First-principles data

With PBEsol, we obtain for NbV4Rh intermetallic (space group F-43m, no. 216) (+3% [001] uniaxial strain) an average volume per atom of 14 Å³ per atom.
With r²SCAN+rVV10, we obtain for C10H8Cl2N8Zn (space group Cc, no. 9) an average volume per atom of 11 Å³ per atom.
Calculations on La2CoPt3As4 (space group P-4m2) with r2SCAN yield an average volume per atom of 19 Å³ per atom.
With HSE06, we obtain for Sc4Cu3Ag3 intermetallic (space group Amm2, no. 38) an average volume per atom of 18 Å³ per atom.
Calculations on C14H10Ag2N2O9 (space group C2/c) with r²SCAN+rVV10 yield an average volume per atom of 10 Å³ per atom.
Calculations on ordered ScSi0.25Ge0.75 (space group Cm, no. 8) (Cm ordering) with r2SCAN yield an average volume per atom of 19 Å³ per atom.
Calculations on Nb5Zn intermetallic (space group P-62m, no. 189) with PET-OMAD-S (machine-learned potential) yield an average volume per atom of 17 Å³ per atom.
Calculations on NiPt intermetallic (space group Pmma, no. 51) with r2SCAN yield an average volume per atom of 13 Å³ per atom.
With PBEsol, we obtain for Li2MgZrSe4 (lithium magnesium zirconium selenide) (space group P2/m, no. 10) an average volume per atom of 20 Å³ per atom.
With PBEsol, we obtain for Ba2GaNbO6 (barium gallium niobium oxide) (space group P4/mmm, no. 123) an average volume per atom of 13 Å³ per atom.
Calculations on BaAl2P2 (barium aluminum phosphide) (space group P2_1/m, no. 11) with r2SCAN yield an average volume per atom of 24 Å³ per atom.
Calculations on Sr2MgAlIn2 (space group Cm) with HSEsol+SOC yield an average volume per atom of 28 Å³ per atom.
With PBEsol, we obtain for Fe9CoPt2 (space group C2/m) (+1.5% biaxial strain in the (001) plane) an average volume per atom of 12 Å³ per atom.
With PBEsol, we obtain for Mo3Ag intermetallic (space group Pm-3n, no. 223) an average volume per atom of 15 Å³ per atom.
With HSE06, we obtain for Al5P2AsSb2 (space group R3m, no. 160) ((0001) plane strained biaxially by -1%) an average volume per atom of 24 Å³ per atom.
With PBEsol, we obtain for ordered Pd2Ge0.5Si0.5 (space group P4/mmm, no. 123) an average volume per atom of 16 Å³ per atom.